Within r2SCAN meta-GGA, B2N2Se (#3) is found to have a volume of the conventional unit cell (Z = 6) of 550.5 Å³. Within r2SCAN meta-GGA, Ge3Si (P-3m1) is found to have a volume of the conventional unit cell of 176.3 Å³ and a number of formula units Z of 2. SrYSi4 (#119) was studied in r2SCAN meta-GGA, where its volume of the conventional unit cell equals 252.2 Å³, its number of formula units Z equals 2 and its volume per atom equals 21.02 Å³. Fe2CuBe3 (#194) was studied in GGA-PBE, where its volume of the conventional unit cell (Z = 2) equals 113.5 Å³.